formula; symmetry; functional; remark; result
α-lithium aluminium oxide; -; LDA+U; -; conventional cell volume (hexagonal axes, Z = 3) 93.24 Å³
CuAu-ordered InGaP2; P-4m2; SevenNet-0 (machine-learned potential); -; "cell volume V 93.96 Å³; number of atoms in the cell 4"
wüstite (iron monoxide); -; BLYP; -; unit-cell volume (8 atoms) 82.16 Å³
Ba3 O13 V4; No. 15; DFT-PBE; it relaxed far from the starting structure; "volume of the conventional unit cell 1406 Å³; number of formula units Z 4"
ordered ZnSe₀.₁₂₅Te₀.₈₇₅; No. 115; Stillinger-Weber (force field); -; "unit cell volume 441.8 Å³; number of atoms in the cell 16"
Al1 Bi1 O3; No. 99; DFT-PBEsol; -; "unit cell volume 58.50 Å³; number of atoms in the cell 5; volume per atom 11.70 Å³"
Ge1 O8 Si3; No. 150; DFT-PBEsol; -; "unit cell volume 391.7 Å³; number of formula units Z 2"
ordered GaSb₀.₂₅P₀.₇₅; No. 215; DFT-PBEsol; -; "unit cell volume 176.2 Å³; number of atoms in the cell 8"